Task: estimate the HSE06+D3 result for C6H8N10O10 (P-1) (+1% biaxial strain in the (001) plane).
Answer: d_max from H to its first coordination shell 1.029 Å and out-of-plane strain ε_⊥ for the (001) orientation -1.458 %